Simulation summary

crystal; symmetry; method; unit-cell volume [Å³]; number of formula units Z; volume per atom [Å³]
CdZnS2; P63mc, #186; Stillinger-Weber (force field); 177.2; 2; 22.16